Calculated properties

Compound  Space group  Functional  Result
PbTi4O9  C2  HSE06  unit cell volume (Z = 2) 385.6 Å³
Ba3SrPd4Ag2  C2  PET-OMAD-S (machine-learned potential)  unit cell volume 501.7 Å³; number of formula units Z 2; volume per atom 25.08 Å³